Calculated properties

formula, symmetry, method, result
tetragonal ScCr2Ge2, I4/mmm, DFT-PBEsol, volume of the unit cell 155.6 Å³; number of atoms in the cell 10
tetragonal La2Y2O4I3Br, I4mm, HSE06+D3, unit cell volume 597.0 Å³; number of atoms in the cell 24
monoclinic La4IrO7, C2/m, MACE-MPA-0 (machine-learned potential), unit-cell volume 375.7 Å³; number of atoms in the cell 24
Dy4Tl3, R-3, DFT-PBE, "unit-cell volume (hexagonal axes, Z = 6) 1176 Å³; volume per atom 27.99 Å³"